SrZnSbF in P4/nmm by r²SCAN+SOC (remark: The undoped crystal's own electrons and holes change the coefficient by 10 μV/K or more up to 10¹⁹ per cm³ at 300 K, up to 10²⁰ at 600 K and up to 10²⁰ at 900 K, and the second set's often at heavier doping and lower temperature too. Those values, of which some even have their sign reversed, hang on the gap, and on giving electrons and holes the same relaxation time. r2SCAN usually makes a gap too narrow. HSE06 gives these bands a gap of 0.35 eV) => intrinsic carrier concentration at 300 K 1.2e+19 cm⁻³, intrinsic carrier concentration at 600 K 3e+19 cm⁻³, intrinsic carrier concentration at 900 K 5.3e+19 cm⁻³
BiCuSnS4 in Imma, no. 74 by r²SCAN+SOC (remark: The undoped crystal's own electrons and holes change the coefficient by 10 μV/K or more up to 10²⁰ per cm³ at 300 K, up to 10²⁰ at 600 K and up to 10²¹ at 900 K, and the second set's often at heavier doping and lower temperature too. Those values, of which some even have their sign reversed, hang on the overlap, and on giving electrons and holes the same relaxation time. r2SCAN can close a real gap. HSE06 gives these bands a gap of 0.29 eV) => intrinsic carrier concentration at 300 K 2.4e+19 cm⁻³, intrinsic carrier concentration at 600 K 6.8e+19 cm⁻³, intrinsic carrier concentration at 900 K 1.4e+20 cm⁻³
Cu2CdSiTe2Se2 in Fmm2, no. 42 by r²SCAN+SOC (remark: The undoped crystal's own electrons and holes change the coefficient by 10 μV/K or more up to 10¹⁸ per cm³ at 600 K and up to 10¹⁹ at 900 K, and the second set's often at heavier doping and lower temperature too. Those values, of which some even have their sign reversed, hang on the gap, and on giving electrons and holes the same relaxation time. r2SCAN usually makes a gap too narrow. HSE06 gives these bands a gap of 1.08 eV) => intrinsic carrier concentration at 300 K 1.8e+14 cm⁻³, intrinsic carrier concentration at 600 K 1.3e+17 cm⁻³, intrinsic carrier concentration at 900 K 1.8e+18 cm⁻³
chalcopyrite-ordered Ga2SbAs by HSE06+SOC => intrinsic carrier concentration at 600 K 5e+14 cm⁻³, intrinsic carrier concentration at 900 K 3.5e+16 cm⁻³
NaAlGe in P4/nmm, no. 129 by r²SCAN+SOC (remark: The undoped crystal's own electrons and holes change the coefficient by 10 μV/K or more up to 10²⁰ per cm³ at 300 K, up to 10²¹ at 600 K and up to 10²¹ at 900 K, and the second set's often at heavier doping and lower temperature too. Those values hang on the overlap, and on giving electrons and holes the same relaxation time. r2SCAN can close a real gap. HSE06 gives these bands no gap) => intrinsic carrier concentration at 300 K 1.5e+20 cm⁻³, intrinsic carrier concentration at 600 K 2e+20 cm⁻³, intrinsic carrier concentration at 900 K 2.6e+20 cm⁻³
Mg2TiTa2N6 in C2/m, no. 12 by r²SCAN+SOC (remark: The undoped crystal's own electrons and holes change the coefficient by 10 μV/K or more up to 10¹⁸ per cm³ at 900 K, and the second set's often at heavier doping and lower temperature too. Those values hang on the gap, and on giving electrons and holes the same relaxation time. r2SCAN usually makes a gap too narrow. HSE06 gives these bands a gap of 1.65 eV) => intrinsic carrier concentration at 600 K 2.6e+15 cm⁻³, intrinsic carrier concentration at 900 K 1.9e+17 cm⁻³
Sr2MgBiP in Cmc21, no. 36 by r²SCAN+SOC (remark: The undoped crystal's own electrons and holes change the coefficient by 10 μV/K or more up to 10¹⁸ per cm³ at 900 K, and the second set's often at heavier doping and lower temperature too. Those values hang on the gap, and on giving electrons and holes the same relaxation time. r2SCAN usually makes a gap too narrow. HSE06 gives these bands a gap of 0.95 eV) => intrinsic carrier concentration at 600 K 9.2e+15 cm⁻³, intrinsic carrier concentration at 900 K 2.6e+17 cm⁻³
BiCuP2Se6 in R-3, no. 148 by HSE06+SOC => intrinsic carrier concentration at 900 K 1.1e+16 cm⁻³